| compound | space group | theory | result |
|---|---|---|---|
| MnP2 | Pnnm | r2SCAN | field gradient Vzz (Mn) 8.75 ×10²¹ V/m²; field gradient's asymmetry (Mn) 0.78; quadrupole coupling size (Mn) 69.8 MHz; highest NQR line (Mn) 19.2 MHz; field gradient Vzz (P) -7.79 ×10²¹ V/m²; field gradient's asymmetry (P) 0.41 |
| Sr2CaAlGe2 | Ibam | r2SCAN | field gradient Vzz (Ge) -7.48 ×10²¹ V/m²; field gradient's asymmetry (Ge) 0.28; quadrupole coupling size (Ge) 35.4 MHz; highest NQR line (Ge) 5.87 MHz |
| Rh2IrInB | P4/mmm | r2SCAN | field gradient Vzz (In) 1.69 ×10²¹ V/m²; field gradient's asymmetry (In) 0.00; quadrupole coupling size (In) 31.5 MHz; highest NQR line (In) 5.24 MHz |
| Ti2WB6 | P6/mmm | r2SCAN | field gradient Vzz (Ti) 1.24 ×10²¹ V/m²; field gradient's asymmetry (Ti) 0.00; quadrupole coupling size (Ti) 7.38 MHz; highest NQR line (Ti) 1.58 MHz; field gradient Vzz (W) 14.6 ×10²¹ V/m²; field gradient's asymmetry (W) 0.00 |
| ScRh2Sb | I4/mmm | r2SCAN | field gradient Vzz (Sc) -1.58 ×10²¹ V/m²; field gradient's asymmetry (Sc) 0.00; quadrupole coupling size (Sc) 8.40 MHz; highest NQR line (Sc) 1.80 MHz; field gradient Vzz (Rh) -3.12 ×10²¹ V/m²; field gradient's asymmetry (Rh) 0.00 |
| Ni3AgO | Pm-3m | r2SCAN | field gradient Vzz (Ni) 9.89 ×10²¹ V/m²; field gradient's asymmetry (Ni) 0.11; quadrupole coupling size (Ni) 38.7 MHz; highest NQR line (Ni) 19.4 MHz; field gradient Vzz (Ag) -0.13 ×10²¹ V/m²; field gradient's asymmetry (Ag) 0.00 |
| ZrTi2Ni4As4 | Pm | r2SCAN | field gradient Vzz (Zr) -3.19 ×10²¹ V/m²; field gradient's asymmetry (Zr) 0.12; quadrupole coupling size (Zr) 13.6 MHz; highest NQR line (Zr) 4.06 MHz |
| CsRbTiO3 | C2/c | r2SCAN | field gradient Vzz (Cs) -11.5 ×10²¹ V/m²; field gradient's asymmetry (Cs) 0.03; quadrupole coupling size (Cs) 0.952 MHz; highest NQR line (Cs) 0.204 MHz; field gradient Vzz (Rb) -6.76 ×10²¹ V/m²; field gradient's asymmetry (Rb) 0.62 |
| K2TlVO4 | Pmmn | r2SCAN | field gradient Vzz (V) -2.49 ×10²¹ V/m²; field gradient's asymmetry (V) 0.59; quadrupole coupling size (V) 3.13 MHz; highest NQR line (V) 0.647 MHz |
| ordered Pt3Ga0.5Al0.5 | P4/mmm | r2SCAN | field gradient Vzz (Ga) 0.50 ×10²¹ V/m²; field gradient's asymmetry (Ga) 0.00; quadrupole coupling size (Ga) 2.07 MHz; highest NQR line (Ga) 1.03 MHz; field gradient Vzz (Al) -0.14 ×10²¹ V/m²; field gradient's asymmetry (Al) 0.00 |
| RbHg2InCl8 | P-1 | r2SCAN+rVV10 | field gradient Vzz (Rb) -5.95 ×10²¹ V/m²; field gradient's asymmetry (Rb) 0.28; quadrupole coupling size (Rb) 19.2 MHz; highest NQR line (Rb) 9.72 MHz; field gradient Vzz (In) 12.9 ×10²¹ V/m²; field gradient's asymmetry (In) 0.83 |
| Sr3Mg4In2 | C2/m | r2SCAN | field gradient Vzz (In) 13.7 ×10²¹ V/m²; field gradient's asymmetry (In) 0.18; quadrupole coupling size (In) 256 MHz; highest NQR line (In) 42.6 MHz |
| YMg2Sn2 | P4/mmm | r2SCAN | field gradient Vzz (Sn) 10.6 ×10²¹ V/m²; field gradient's asymmetry (Sn) 0.00 |
| Zr2Rh2Ge | C2/c | r2SCAN | field gradient Vzz (Ge) 4.80 ×10²¹ V/m²; field gradient's asymmetry (Ge) 0.06; quadrupole coupling size (Ge) 22.8 MHz; highest NQR line (Ge) 3.79 MHz |
| KTlZrTe3 | P21/m | r2SCAN+rVV10 | field gradient Vzz (K) 0.91 ×10²¹ V/m²; field gradient's asymmetry (K) 0.53; quadrupole coupling size (K) 1.33 MHz; highest NQR line (K) 0.696 MHz; field gradient Vzz (Tl) -6.15 ×10²¹ V/m²; field gradient's asymmetry (Tl) 0.33 |
| Y2CuSb4 | P-4m2 | r2SCAN+rVV10 | field gradient Vzz (Y) -0.70 ×10²¹ V/m²; field gradient's asymmetry (Y) 0.65; field gradient Vzz (Cu) 0.82 ×10²¹ V/m²; field gradient's asymmetry (Cu) 0.00; quadrupole coupling size (Cu) 4.38 MHz; highest NQR line (Cu) 2.19 MHz |
| Cs2AgHg2Br8 | C2/m | r2SCAN+rVV10 | field gradient Vzz (Cs) -4.29 ×10²¹ V/m²; field gradient's asymmetry (Cs) 0.47; quadrupole coupling size (Cs) 0.356 MHz; highest NQR line (Cs) 0.074 MHz; field gradient's asymmetry (Ag) 0.11 |
| ScPd2Si | Pnma | r2SCAN | field gradient Vzz (Sc) 1.70 ×10²¹ V/m²; field gradient's asymmetry (Sc) 0.91; quadrupole coupling size (Sc) 9.04 MHz; highest NQR line (Sc) 1.77 MHz; field gradient Vzz (Pd) -4.35 ×10²¹ V/m²; field gradient's asymmetry (Pd) 0.83 |
| C24H32N6NiO12 | P-1 | r2SCAN+rVV10 | field gradient Vzz (Ni) 0.78 ×10²¹ V/m²; field gradient's asymmetry (Ni) 0.98; quadrupole coupling size (Ni) 3.06 MHz; highest NQR line (Ni) 1.76 MHz |
| Sc5Ni2RhIn2 | P4/mbm | r2SCAN | field gradient Vzz (Ni) -3.72 ×10²¹ V/m²; field gradient's asymmetry (Ni) 0.56; quadrupole coupling size (Ni) 14.6 MHz; highest NQR line (Ni) 7.65 MHz; field gradient Vzz (Rh) -1.28 ×10²¹ V/m²; field gradient's asymmetry (Rh) 0.00 |
| Rb3SnSb3 | Cm | r2SCAN+rVV10 | field gradient Vzz (Sn) -15.5 ×10²¹ V/m²; field gradient's asymmetry (Sn) 0.35 |
| C15b GdMgNi4 | - | r2SCAN | field gradient Vzz (Gd) 0.00 ×10²¹ V/m²; field gradient Vzz (Mg) 0.00 ×10²¹ V/m²; field gradient Vzz (Ni) -2.16 ×10²¹ V/m²; field gradient's asymmetry (Ni) 0.00; quadrupole coupling size (Ni) 8.45 MHz; highest NQR line (Ni) 4.23 MHz |
| C15H14N2OS2 | P-1 | r2SCAN+rVV10 | field gradient Vzz (O) -15.2 ×10²¹ V/m²; field gradient's asymmetry (O) 0.13; quadrupole coupling size (O) 9.38 MHz; highest NQR line (O) 2.81 MHz |
| Mg4TaPd5 | P4/mmm | r2SCAN | field gradient Vzz (Ta) 1.18 ×10²¹ V/m²; field gradient's asymmetry (Ta) 0.00; quadrupole coupling size (Ta) 90.5 MHz; highest NQR line (Ta) 19.4 MHz |